Simulation summary

Task: estimate the GGA-PBEsol result for Sc3S2 (R-3m, no. 166) (+2.4% uniaxial strain along [0001]).
Answer: (ρλ)_c 15.29 10⁻¹⁶ Ω m², elastic strain energy 3.881 meV per atom and axial stress under uniaxial loading (tensile positive) 2.772 GPa

Q: What does r²SCAN give for LaCu2Ge2 (I4/mmm)?
A: The (ρλ)_c is 13.51 10⁻¹⁶ Ω m².